First-principles data

Zr2B3 (Cmcm) was studied in DFT (r2SCAN), where its longest B bond length in the first coordination shell equals 1.849 Å.